Computed values

## monoclinic KNbOBr2Cl2 [C2, #5]
r²SCAN+rVV10 results
effective mass of electrons in the layer plane: 1.6 m0
electron density-of-states effective mass: 4.3 m0
300 K effective density of conduction-band states N_C: 2.3e+20 per cm³
energy of the next conduction band above the lowest one: 0.58 eV
hole mass: 1.8 m0
in-plane hole mass: 1.4 m0

## orthorhombic HgZnS2 [Pnma, #62]
r²SCAN+rVV10 results
effective mass of electrons in the layer plane: 0.17 m0
electron density-of-states effective mass: 0.20 m0
300 K effective density of conduction-band states N_C: 2.2e+18 per cm³
energy of the next conduction band above the lowest one: 0.80 eV
hole mass: 0.74 m0
in-plane hole mass: 0.55 m0

## monoclinic MgPuCl6 [C2/m, #12]
r²SCAN+rVV10 results
effective mass of electrons in the layer plane: 12 m0
electron density-of-states effective mass: 11 m0
300 K effective density of conduction-band states N_C: 8.9e+20 per cm³
gap to the next-higher conduction band in the same spin channel: 0.19 eV
E_CBM(opposite spin) − E_CBM: 1.05 eV
hole mass: 2.3 m0

## monoclinic CeYBr6 [C2/m, #12]
r²SCAN+rVV10 results
effective mass of electrons in the layer plane: 9.0 m0
electron density-of-states effective mass: 12 m0
300 K effective density of conduction-band states N_C: 1e+21 per cm³
gap to the next-higher conduction band in the same spin channel: 0.00 eV
E_CBM(opposite spin) − E_CBM: 0.80 eV
density of states effective mass of holes: 25 m0

## triclinic CdAlBr4 [P-1, #2]
r²SCAN+rVV10 results
effective mass of electrons in the layer plane: 0.74 m0
electron density-of-states effective mass: 0.65 m0
300 K effective density of conduction-band states N_C: 1.3e+19 per cm³
energy of the next conduction band above the lowest one: 1.33 eV
hole mass: 4.8 m0
in-plane hole mass: 5.2 m0

## triclinic CdV2O2F8 [P-1, #2]
r²SCAN+rVV10 results
effective mass of electrons in the layer plane: 27 m0
electron density-of-states effective mass: 36 m0
300 K effective density of conduction-band states N_C: 5.4e+21 per cm³
energy of the next conduction band above the lowest one: 0.00 eV
hole mass: 8.4 m0
in-plane hole mass: 6.2 m0

## triclinic AgSeO3 [P-1, #2]
r²SCAN+rVV10 results
effective mass of electrons in the layer plane: 3.6 m0
electron density-of-states effective mass: 4.5 m0
300 K effective density of conduction-band states N_C: 2.4e+20 per cm³
gap to the next-higher conduction band in the same spin channel: 3.73 eV
hole mass: 4.2 m0
in-plane hole mass: 3.9 m0

## C8H7BaNO5 [P-1]
r²SCAN+rVV10 results
effective mass of electrons in the layer plane: 2.0 m0
electron density-of-states effective mass: 3.5 m0
300 K effective density of conduction-band states N_C: 1.7e+20 per cm³
energy of the next conduction band above the lowest one: 0.10 eV
hole mass: 24 m0
in-plane hole mass: 22 m0

## monoclinic Sb2OTe2 [C2/m, #12]
r²SCAN+rVV10 results
effective mass of electrons in the layer plane: 0.91 m0
electron density-of-states effective mass: 1.2 m0
300 K effective density of conduction-band states N_C: 3.2e+19 per cm³
energy of the next conduction band above the lowest one: 0.69 eV
hole mass: 0.51 m0
in-plane hole mass: 0.39 m0

## triclinic Pd4Te3Br4 [P-1, #2]
r²SCAN+rVV10 results
effective mass of electrons in the layer plane: 0.48 m0
electron density-of-states effective mass: 3.2 m0
300 K effective density of conduction-band states N_C: 1.4e+20 per cm³
energy of the next conduction band above the lowest one: 0.02 eV
hole mass: 3.6 m0
in-plane hole mass: 3.0 m0

## triclinic BiSbCl6 [P1, #1]
r²SCAN+rVV10 results
effective mass of electrons in the layer plane: 0.32 m0
electron density-of-states effective mass: 1.8 m0
300 K effective density of conduction-band states N_C: 6.3e+19 per cm³
energy of the next conduction band above the lowest one: 0.22 eV
hole mass: 1.7 m0
in-plane hole mass: 1.3 m0

## orthorhombic CrSI [Pmmn, #59]
r²SCAN+rVV10 results
effective mass of electrons in the layer plane: 0.52 m0
electron density-of-states effective mass: 2.6 m0
300 K effective density of conduction-band states N_C: 1.1e+20 per cm³
gap to the next-higher conduction band in the same spin channel: 0.00 eV
E_CBM(opposite spin) − E_CBM: 1.06 eV
hole mass: 1.5 m0

## triclinic CaC2O4·3H2O [P-1, #2]
r²SCAN+rVV10 results
effective mass of electrons in the layer plane: 9.7 m0
electron density-of-states effective mass: 11 m0
300 K effective density of conduction-band states N_C: 9.4e+20 per cm³
energy of the next conduction band above the lowest one: 0.19 eV
hole mass: 25 m0
in-plane hole mass: 30 m0

## monoclinic CaCo2Mn4O12 [C2, #5]
r²SCAN+U+rVV10 results
effective mass of electrons in the layer plane: 1.8 m0
electron density-of-states effective mass: 3.4 m0
300 K effective density of conduction-band states N_C: 1.6e+20 per cm³
gap to the next-higher conduction band in the same spin channel: 0.01 eV
E_CBM(opposite spin) − E_CBM: 0.52 eV
hole mass: 4.7 m0

## orthorhombic Tl3Ni2F7 [Cmmm, #65]
r²SCAN+U+rVV10 results
effective mass of electrons in the layer plane: 0.48 m0
electron density-of-states effective mass: 0.62 m0
300 K effective density of conduction-band states N_C: 1.2e+19 per cm³
gap to the next-higher conduction band in the same spin channel: 0.05 eV
hole mass: 1.1 m0
in-plane hole mass: 0.76 m0

## monoclinic InBr2Cl [Cm, #8]
r²SCAN+rVV10 results
effective mass of electrons in the layer plane: 0.48 m0
electron density-of-states effective mass: 0.43 m0
300 K effective density of conduction-band states N_C: 7.2e+18 per cm³
energy of the next conduction band above the lowest one: 0.52 eV
hole mass: 2.7 m0
in-plane hole mass: 1.9 m0

## monoclinic SrAs2O4 [C2/m, #12]
r²SCAN+rVV10 results
effective mass of electrons in the layer plane: 0.82 m0
electron density-of-states effective mass: 1.9 m0
300 K effective density of conduction-band states N_C: 6.5e+19 per cm³
energy of the next conduction band above the lowest one: 0.01 eV
hole mass: 1.5 m0
in-plane hole mass: 1.0 m0

## Cs2CdZnP2 [Ibam]
r²SCAN+rVV10 results
effective mass of electrons in the layer plane: 0.20 m0
electron density-of-states effective mass: 0.37 m0
300 K effective density of conduction-band states N_C: 5.6e+18 per cm³
energy of the next conduction band above the lowest one: 1.03 eV
hole mass: 0.68 m0
in-plane hole mass: 0.46 m0

## La(H2PO2)3·H2O [P-1]
r²SCAN+rVV10 results
effective mass of electrons in the layer plane: 5.7 m0
electron density-of-states effective mass: 3.8 m0
300 K effective density of conduction-band states N_C: 1.8e+20 per cm³
energy of the next conduction band above the lowest one: 0.03 eV
hole mass: 27 m0
in-plane hole mass: 32 m0

## triclinic ScPSe2S2 [P-1, #2]
r²SCAN+rVV10 results
effective mass of electrons in the layer plane: 0.67 m0
electron density-of-states effective mass: 1.9 m0
300 K effective density of conduction-band states N_C: 6.4e+19 per cm³
energy of the next conduction band above the lowest one: 0.63 eV
hole mass: 1.5 m0
in-plane hole mass: 1.2 m0

## orthorhombic C4H8AgNO2S [P212121, #19]
r²SCAN+rVV10 results
effective mass of electrons in the layer plane: 6.5 m0
electron density-of-states effective mass: 8.3 m0
300 K effective density of conduction-band states N_C: 6e+20 per cm³
energy of the next conduction band above the lowest one: 0.00 eV
hole mass: 3.9 m0
in-plane hole mass: 3.0 m0

## triclinic AgI2 [P-1, #2]
r²SCAN+rVV10 results
effective mass of electrons in the layer plane: 0.63 m0
electron density-of-states effective mass: 2.3 m0
300 K effective density of conduction-band states N_C: 8.6e+19 per cm³
energy of the next conduction band above the lowest one: 2.19 eV
hole mass: 0.42 m0
in-plane hole mass: 0.62 m0

## triclinic C22H24Cd2N6O14 [P-1, #2]
r²SCAN+rVV10 results
effective mass of electrons in the layer plane: 8.7 m0
electron density-of-states effective mass: 8.4 m0
300 K effective density of conduction-band states N_C: 6.1e+20 per cm³
energy of the next conduction band above the lowest one: 0.02 eV
hole mass: 23 m0
in-plane hole mass: 40 m0

## triclinic SnSb2Se5 [P1, #1]
r²SCAN+rVV10 results
effective mass of electrons in the layer plane: 0.81 m0
electron density-of-states effective mass: 1.3 m0
300 K effective density of conduction-band states N_C: 3.8e+19 per cm³
energy of the next conduction band above the lowest one: 0.27 eV
hole mass: 1.2 m0
in-plane hole mass: 0.81 m0

## orthorhombic Ba(OH)2·H2O [Pmc21, #26]
r²SCAN+rVV10 results
effective mass of electrons in the layer plane: 0.50 m0
electron density-of-states effective mass: 0.49 m0
300 K effective density of conduction-band states N_C: 8.6e+18 per cm³
energy of the next conduction band above the lowest one: 0.85 eV
hole mass: 2.3 m0
in-plane hole mass: 1.5 m0